Simulation summary

Formula & Symmetry & Theory & Ta–W nearest-neighbor distance [Å] & d$_{NN}$(Ta–Ta) [Å] \\
\hline
intermetallic Ta$_5$W & No. 12 & DFT-r2SCAN & 2.78 & 2.83 \\